C$_{2}$H$_{5}$NaO$_{6}$P$_{2}$Zn (P2$_{1}$/c), sulfur incorporated on the oxygen sublattice, Wyckoff 4e, x = 0.43, y = 0.08, z = 0.14
functional: r2SCAN+rVV10 with HSE06 band edges
unpaired electron number in the q = +1 state: 1
unpaired electron number in the q = 0 state: 0.00

KTbS$_{2}$ (R-3m), nitrogen incorporated on the sulfur sublattice
functional: r2SCAN+rVV10 with HSE06 band edges
unpaired electron number in the q = +2 state: 1
unpaired electron number in the q = +1 state: 0.00
unpaired electron number in the q = 0 state: 1
unpaired electron number in the q = -1 state: 0.00

AgInP$_{2}$Se$_{6}$ (P-31c), arsenic incorporated on the selenium sublattice
functional: r2SCAN+rVV10 with HSE06 band edges
unpaired electron number in the q = 0 state: 1
unpaired electron number in the q = -1 state: 0.00

Hf$_{2}$N$_{2}$S (Immm), silicon incorporated on the nitrogen sublattice
functional: r2SCAN with HSE06 band edges
remark: further charges may be stable
unpaired electron number in the q = +3 state: 0.00
unpaired electron number in the q = +2 state: 1
unpaired electron number in the q = -1 state: 0.00

Bi2Ti4O11 (C2/c), Bi vacancy
functional: r2SCAN with HSE06 band edges
unpaired electron number in the q = +1 state: 2
unpaired electron number in the q = -3 state: 0.00

ZrO$_{2}$ (Pca2$_{1}$), lithium incorporated on the zirconium sublattice
functional: r2SCAN with HSE06 band edges
remark: further charges may be stable
unpaired electron number in the q = +1 state: 0.00
unpaired electron number in the q = 0 state: 1
unpaired electron number in the q = -1 state: 0.00
unpaired electron number in the q = -3 state: 0.00

CaZn3O4 (Cm), N on O's site, site 2a at 0.31 0 0.29
functional: r2SCAN with HSE06 band edges
remark: further charges may be stable
unpaired electron number in the q = +3 state: 2
unpaired electron number in the q = 0 state: 1
unpaired electron number in the q = -1 state: 0.00

coesite (SiO$_{2}$) (C2/c), fluorine incorporated on the oxygen sublattice, 8f lattice site located at 0.21, 0.46, 0.98
functional: r2SCAN with HSE06 band edges
unpaired electron number in the q = +1 state: 0.00
unpaired electron number in the q = 0 state: 1
unpaired electron number in the q = -1 state: 0.00

Mg$_{2}$OSe (Pmmn), cobalt incorporated on the magnesium sublattice, on the 2a site, fractional coordinates 0.25, 0.25, 0.17
functional: r2SCAN with HSE06 band edges
unpaired electron number in the q = +1 state: 0.00
unpaired electron number in the q = 0 state: 3
unpaired electron number in the q = -1 state: 2

chalcopyrite MgGeP$_{2}$, magnesium vacancy
functional: r2SCAN with HSE06 band edges
unpaired electron number in the q = +4 state: 0.00
unpaired electron number in the q = +3 state: 1
unpaired electron number in the q = +2 state: 0.00
unpaired electron number in the q = +1 state: 1
unpaired electron number in the q = 0 state: 0.00
unpaired electron number in the q = -1 state: 1

LiZn(CO$_{3}$)(OH) (Pmn2$_{1}$), lithium vacancy
functional: r2SCAN with HSE06 band edges
remark: further charges may be stable
unpaired electron number in the q = 0 state: 1
unpaired electron number in the q = -1 state: 0.00

titanite-type CaGe$_{2}$O$_{5}$ (C2/c), calcium vacancy
functional: r2SCAN with HSE06 band edges
unpaired electron number in the q = +2 state: 0.00
unpaired electron number in the q = +1 state: 1
unpaired electron number in the q = 0 state: 0.00
unpaired electron number in the q = -1 state: 1
unpaired electron number in the q = -2 state: 0.00

lithium niobate-type MgTiO$_{3}$, oxygen vacancy
functional: r2SCAN with HSE06 band edges
remark: further charges may be stable
unpaired electron number in the q = +2 state: 0.00
unpaired electron number in the q = +1 state: 1
unpaired electron number in the q = 0 state: 0.00

CuMg2InS4 (I-42m), Mg on In's site
functional: r2SCAN with HSE06 band edges
remark: further charges may be stable
unpaired electron number in the q = 0 state: 1
unpaired electron number in the q = -1 state: 0.00

Rb$_{2}$Se$_{2}$ (P-62m), rubidium vacancy, at (x, y, z) = (0.65, 0, 0.5), Wyckoff 3g
functional: r2SCAN+rVV10 with HSE06 band edges
remark: further charges may be stable
unpaired electron number in the q = 0 state: 1
unpaired electron number in the q = -1 state: 0.00

BaTi$_{2}$O$_{5}$ (Pnma), niobium incorporated on the titanium sublattice, crystallographic site 4c, frac. coords. [0.27, 0.25, 0.9]
functional: r2SCAN with HSE06 band edges
unpaired electron number in the q = +1 state: 0.00
unpaired electron number in the q = 0 state: 1
unpaired electron number in the q = -1 state: 0.00

Bi$_{3}$Ga$_{5}$O$_{12}$ (Ia-3d), nitrogen incorporated on the oxygen sublattice
functional: r2SCAN with HSE06 band edges
unpaired electron number in the q = +1 state: 0.00
unpaired electron number in the q = 0 state: 1
unpaired electron number in the q = -1 state: 0.00

Ba2SrTeO6 (R-3), N on O's site
functional: r2SCAN with HSE06 band edges
remark: further charges may be stable
unpaired electron number in the q = +3 state: 0.00
unpaired electron number in the q = +2 state: 1
unpaired electron number in the q = 0 state: 1
unpaired electron number in the q = -1 state: 0.00

Sr$_{5}$Mo$_{2}$N$_{7}$ (P-1), strontium vacancy, 2i Wyckoff site with reduced coordinates (0.1, 0.21, 0.42)
functional: r2SCAN with HSE06 band edges
remark: further charges may be stable
unpaired electron number in the q = -1 state: 1
unpaired electron number in the q = -2 state: 0.00

ZnSnSbAs (Cc), antimony vacancy
functional: r2SCAN+rVV10 with HSE06 band edges
unpaired electron number in the q = 0 state: 1
unpaired electron number in the q = -1 state: 0.00

MgGaF5 (C2221), Al on Mg's site
functional: r2SCAN with HSE06 band edges
remark: further charges may be stable
unpaired electron number in the q = +1 state: 0.00
unpaired electron number in the q = 0 state: 1

BaTe (P6$_{3}$/mmc), sodium incorporated on the barium sublattice
functional: r2SCAN+rVV10 with HSE06 band edges
remark: further charges may be stable
unpaired electron number in the q = 0 state: 1
unpaired electron number in the q = -1 state: 0.00

ZnAlAsSe (R3m), In on Zn's site
functional: r2SCAN with HSE06 band edges
unpaired electron number in the q = +1 state: 0.00
unpaired electron number in the q = 0 state: 1
unpaired electron number in the q = -1 state: 0.00

benitoite-type BaSi$_{4}$O$_{9}$, iron incorporated on the silicon sublattice, crystallographic site 2c: x/a = 1/3, y/b = 2/3, z/c = 0
functional: r2SCAN with HSE06 band edges
unpaired electron number in the q = +1 state: 3
unpaired electron number in the q = 0 state: 2
unpaired electron number in the q = -1 state: 5
unpaired electron number in the q = -2 state: 4

luzonite Ga3AlAs4 (P-43m), Mn on Ga's site
functional: r2SCAN with HSE06 band edges
unpaired electron number in the q = 0 state: 4
unpaired electron number in the q = -1 state: 5

M-YNbO$_{4}$, yttrium-on-niobium antisite defect
functional: r2SCAN with HSE06 band edges
remark: further charges may be stable
unpaired electron number in the q = 0 state: 0.00
unpaired electron number in the q = -1 state: 1
unpaired electron number in the q = -2 state: 0.00

Si2ON2 (Cmc21), O vacancy
functional: r2SCAN with HSE06 band edges
remark: further charges may be stable
unpaired electron number in the q = +2 state: 0.00
unpaired electron number in the q = 0 state: 0.00
unpaired electron number in the q = -1 state: 1
unpaired electron number in the q = -2 state: 0.00

8H-ZnS (P6$_{3}$mc), zinc vacancy, 2b site (1/3, 2/3, 0.12)
functional: r2SCAN with HSE06 band edges
remark: further charges may be stable
unpaired electron number in the q = +2 state: 0.00
unpaired electron number in the q = -1 state: 1
unpaired electron number in the q = -2 state: 0.00

BaSb$_{2}$O$_{6}$ (P-31m), potassium incorporated on the barium sublattice
functional: r2SCAN with HSE06 band edges
remark: further charges may be stable
unpaired electron number in the q = 0 state: 1
unpaired electron number in the q = -1 state: 0.00

Zn$_{5}$Se$_{4}$S (R3m), interstitial selenium
functional: r2SCAN with HSE06 band edges
unpaired electron number in the q = +1 state: 1
unpaired electron number in the q = 0 state: 0.00

kiddcreekite (Cu$_{6}$SnWS$_{8}$), tungsten-on-tin antisite defect
functional: r2SCAN with HSE06 band edges
remark: further charges may be stable
unpaired electron number in the q = +2 state: 0.00
unpaired electron number in the q = +1 state: 1
unpaired electron number in the q = 0 state: 2

SrAl$_{2}$GeO$_{6}$ (C2/c), lithium incorporated on the strontium sublattice
functional: r2SCAN with HSE06 band edges
remark: further charges may be stable
unpaired electron number in the q = 0 state: 1
unpaired electron number in the q = -1 state: 0.00